We ran DFT (PBEsol) on In₂GaAlSb₄ (space group Amm2) and found that its formation energy is -0.1 eV per atom.
We ran DFT (r2SCAN) on Zn₂V₂O₇ (space group P2₁/c) and found that its shear modulus is 47 GPa and its Young's modulus is 122 GPa.